Calculated properties

compound & space group & theory & result \\
\hline
Sr4Y2Cu4Fe2O15 & Fmmm & r²SCAN+U & conventional cell volume 1313 Å³; number of atoms in the cell 108; volume per atom 12.16 Å³ \\
Hf3ZrSe8 & C2/m & vdW-DF-cx & conventional cell volume (24 atoms) 590.0 Å³ \\
BaPtAs & P2₁3 & DFT-r2SCAN & conventional cell volume 309.2 Å³; number of formula units Z 4 \\
InBNSb & P6̄m2 & PBE+D3 & conventional cell volume (Z = 1) 80.65 Å³ \\